Calculated properties

HSEsol gives a (010) film of Sr2CuGe2 (about 9 Å thick (on the ordered crystal's own axes)) (remark: doubtful: this k-mesh is coarse for a metal) a work function of 2.8 eV.

r2SCAN meta-GGA predicts that MgBeSi2P4(101) surface in I-4 (terminated by P over Be) has a work function of 5.6 eV.

r2SCAN meta-GGA gives Ti2Be2Ga(310) surface in P4/mbm a work function of 4.4 eV.

r2SCAN meta-GGA predicts that MgCo6P4(10-10) surface in P-6m2 (terminated by Co over 2 P) has a work function of 4.8 eV.

r2SCAN meta-GGA predicts that the (110) surface of CaCu5Al7 in Imm2 (ending in half a plane of Al over Al and Cu3Al) has a work function of 4.3 eV.

SOGGA predicts that a (010)-oriented slab of VNi2Ge (about 8 Å thick (on the ordered crystal's own axes), with Pt for the outermost Ni) has a work function of 4.8 eV.

r²SCAN+rVV10 gives Sr5Al2Sb6(041) surface in Pbam a work function of 4.0 eV.

r2SCAN meta-GGA predicts that Sr2Bi2Ti2OF2(101) surface in I4/mmm (terminated by Sr over F, Bi, Ti, Bi, F, Sr and TiO) has a work function of 2.8 eV.

DFT (PBEsol) predicts that MgLaSi2(110) surface in I4_1/amd (7.6 Å film) has a work function of 3.7 eV.

r2SCAN meta-GGA predicts that NbS(10-10) surface in P-6m2 (terminated by S over Nb) has a work function of 4.7 eV.

r2SCAN meta-GGA predicts that the (001) surface of EuPd2Sb2 in P4/nmm (ending in Eu over Sb) has a work function of 2.2 eV.

r2SCAN meta-GGA predicts that YRhSn(11-21) surface in P-62m (terminated by RhSn over Y) has a work function of 4.2 eV.

r2SCAN meta-GGA gives the (10-11) surface of Laves phase U2Fe3Ge in P63/mmc (ending in half a plane of U over UFe) a work function of 3.4 eV.

r2SCAN meta-GGA predicts that LaPt3Al2(10-10) surface in P6/mmm (terminated by LaPt over Al) has a work function of 3.7 eV.

r2SCAN meta-GGA predicts that the (211) surface of Gd4Ru6O19 in I23 (ending in O (out of 3 O) over O) has a work function of 4.3 eV.

r2SCAN meta-GGA gives the (01-12) surface of SnMo6Se8 in R-3 (ending in Se over half a plane of Se and Mo) a work function of 5.3 eV.

r2SCAN meta-GGA predicts that CoNi5(100) surface in P4/mmm (terminated by CoNi2 over 3 Ni) has a work function of 4.3 eV.

r2SCAN meta-GGA gives the (111) surface of Rh3Pt in I4/mmm a work function of 5.0 eV.